Nb2NiOsSn2 (I-42d), 189Os Mössbauer parameters by r²SCAN => isomer shift against a source of ¹⁸⁹Ir (Os) -0.92 mm/s
La7OsCl12 (R-3), 189Os Mössbauer parameters by r²SCAN+rVV10 => isomer shift against a source of ¹⁸⁹Ir (Os) -3.37 mm/s
Li2Ac3OsO9 (P-3m1), 189Os Mössbauer parameters by r²SCAN => isomer shift against a source of ¹⁸⁹Ir (Os) -1.80 mm/s
RbTlOsCl6 (C2), 189Os Mössbauer parameters by r²SCAN+rVV10 => isomer shift against a source of ¹⁸⁹Ir (Os) 1.04 mm/s
CaScOsO6 (P-31c), 189Os Mössbauer parameters by r²SCAN => isomer shift against a source of ¹⁸⁹Ir (Os) -1.81 mm/s